Computed values

Calculations on Ra2MnAs2 (Ibam) with r2SCAN+rVV10 yield a mean Bader charge (Ra) of 1.32 e, a mean Bader charge (Mn) of 0.74 e and a mean Bader charge (As) of -1.69 e.
With r²SCAN, we obtain for ScRhIn2 (Cmcm) a mean Bader charge (Sc) of 1.56 e, a mean Bader charge (Rh) of -1.42 e and a mean Bader charge (In) of -0.07 e.
With r²SCAN, we obtain for Sn₂ClF₃ (P2₁3, No. 198) a mean Bader charge (Sn) of 1.56 e, a mean Bader charge (Cl) of -0.74 e and a mean Bader charge (F) of -0.79 e.
Calculations on Ca₂RuIr₃Ge₄ (P4̄m2, No. 115) with r²SCAN yield a mean Bader charge (Ca) of 1.45 e, a mean Bader charge (Ru) of -0.47 e, a mean Bader charge (Ir) of -1.20 e and a mean Bader charge (Ge) of 0.29 e.
With r²SCAN, we obtain for MgCrPd₆ (P4/mmm, No. 123) a mean Bader charge (Mg) of 1.61 e, a mean Bader charge (Cr) of 1.04 e and a mean Bader charge (Pd) of -0.44 e.
Calculations on LaAlF6 (R-3m) with r²SCAN yield a mean Bader charge (La) of 2.46 e, a mean Bader charge (Al) of 2.64 e and a mean Bader charge (F) of -0.85 e.
Calculations on Tc₂Cl₈F (C2/m, No. 12) with r2SCAN+rVV10 yield a mean Bader charge (Tc) of 1.83 e, a mean Bader charge (Cl) of -0.37 e and a mean Bader charge (F) of -0.67 e.
Calculations on LaSc₃Al₄ (Pmma, No. 51) with r²SCAN yield a mean Bader charge (La) of 0.88 e, a mean Bader charge (Sc) of 1.29 e and a mean Bader charge (Al) of -1.19 e.
With r²SCAN, we obtain for Rb₂HgPdF₆ (Fm3̄m, No. 225) a mean Bader charge (Rb) of 0.92 e, a mean Bader charge (Hg) of 1.30 e, a mean Bader charge (Pd) of 1.30 e and a mean Bader charge (F) of -0.74 e.
Calculations on NiAu₅In₄ (C2/m, No. 12) with r²SCAN yield a mean Bader charge (Ni) of -0.34 e, a mean Bader charge (Au) of -0.48 e and a mean Bader charge (In) of 0.69 e.
Calculations on SrCuInS₃ (P2₁/m, No. 11) with r²SCAN yield a mean Bader charge (Sr) of 1.54 e, a mean Bader charge (Cu) of 0.39 e, a mean Bader charge (In) of 1.45 e and a mean Bader charge (S) of -1.13 e.
With r2SCAN+rVV10, we obtain for C₃₀H₂₈O₄S₄ (P1̄, No. 2) a mean Bader charge (C) of 0.07 e, a mean Bader charge (H) of 0.08 e, a mean Bader charge (O) of -1.17 e and a mean Bader charge (S) of 0.12 e.
With r²SCAN, we obtain for Ca₃Ag₄In₇ (C2/m, No. 12) a mean Bader charge (Ca) of 1.41 e, a mean Bader charge (Ag) of -0.79 e and a mean Bader charge (In) of -0.15 e.
With r2SCAN+rVV10, we obtain for Ba2MnSnSe5 (Cmc21) a mean Bader charge (Ba) of 1.44 e, a mean Bader charge (Mn) of 1.17 e, a mean Bader charge (Sn) of 1.21 e and a mean Bader charge (Se) of -1.05 e.
Calculations on Ti4Fe2In5 (P2/m) with r²SCAN yield a mean Bader charge (Ti) of 1.17 e, a mean Bader charge (Fe) of -1.18 e and a mean Bader charge (In) of -0.46 e.
Calculations on Rb₄(O₂)Br₃ (C2/c, No. 15) with r2SCAN+rVV10 yield a mean Bader charge (Rb) of 0.85 e, a mean Bader charge (O) of -0.45 e and a mean Bader charge (Br) of -0.83 e.
With r²SCAN, we obtain for SrZrRh2 (P4/mmm) a mean Bader charge (Sr) of 1.22 e, a mean Bader charge (Zr) of 1.66 e and a mean Bader charge (Rh) of -1.44 e.
Calculations on InHf4S8 (R-3m) with r2SCAN+rVV10 yield a mean Bader charge (In) of 0.85 e, a mean Bader charge (Hf) of 2.16 e and a mean Bader charge (S) of -1.19 e.
With r²SCAN, we obtain for HfCo4Pd (F-43m) a mean Bader charge (Hf) of 1.67 e, a mean Bader charge (Co) of -0.25 e and a mean Bader charge (Pd) of -0.68 e.
With r²SCAN, we obtain for YNiAl₆ (P4/mmm, No. 123) a mean Bader charge (Y) of 1.57 e and a mean Bader charge (Ni) of -3.52 e.
With r²SCAN, we obtain for Zr₅TiIr₆ (C2/m, No. 12) a mean Bader charge (Zr) of 1.74 e, a mean Bader charge (Ti) of 1.58 e and a mean Bader charge (Ir) of -1.71 e.
Calculations on Au2HfTe3 (C2/m) with r2SCAN+rVV10 yield a mean Bader charge (Au) of -0.36 e, a mean Bader charge (Hf) of 1.82 e and a mean Bader charge (Te) of -0.37 e.
With r²SCAN, we obtain for Ba₆AgIn₃ (P2₁/m, No. 11) a mean Bader charge (Ba) of 0.98 e, a mean Bader charge (Ag) of -1.53 e and a mean Bader charge (In) of -1.44 e.
Calculations on NaCa₂MnCl₈ (P2/m, No. 10) with r2SCAN+U+rVV10 yield a mean Bader charge (Na) of 0.89 e, a mean Bader charge (Ca) of 1.60 e, a mean Bader charge (Mn) of 1.64 e and a mean Bader charge (Cl) of -0.72 e.
Calculations on HgPbP₁₄ (Pnma, No. 62) with r²SCAN yield a mean Bader charge (Hg) of 0.27 e, a mean Bader charge (Pb) of 0.82 e and a mean Bader charge (P) of -0.08 e.
With r²SCAN, we obtain for HfZn₁₂ (I4/mmm, No. 139) a mean Bader charge (Hf) of 1.45 e and a mean Bader charge (Zn) of -0.12 e.
Calculations on double perovskite Ca₂InNbO₆ with r²SCAN yield a mean Bader charge (Ca) of 1.61 e, a mean Bader charge (In) of 1.98 e, a mean Bader charge (Nb) of 2.86 e and a mean Bader charge (O) of -1.34 e.
Calculations on FrBi2F7 (Cmmm) with r²SCAN yield a mean Bader charge (Fr) of 0.95 e, a mean Bader charge (Bi) of 2.28 e and a mean Bader charge (F) of -0.79 e.
With r²SCAN, we obtain for Bi₂ZnRhO₆ (R3, No. 146) a mean Bader charge (Bi) of 1.98 e, a mean Bader charge (Zn) of 1.38 e, a mean Bader charge (Rh) of 1.51 e and a mean Bader charge (O) of -1.14 e.
With r²SCAN, we obtain for K₂GeS₆O₂₁ (P3̄, No. 147) a mean Bader charge (K) of 0.93 e, a mean Bader charge (Ge) of 2.67 e, a mean Bader charge (S) of 3.98 e and a mean Bader charge (O) of -1.35 e.
Calculations on Na₃IrBr₆ (P2₁/c, No. 14) with r2SCAN+rVV10 yield a mean Bader charge (Na) of 0.88 e, a mean Bader charge (Ir) of 0.73 e and a mean Bader charge (Br) of -0.56 e.
Calculations on HfPt₂Zn (Fm3̄m, No. 225) with r²SCAN yield a mean Bader charge (Hf) of 1.94 e, a mean Bader charge (Pt) of -1.22 e and a mean Bader charge (Zn) of 0.50 e.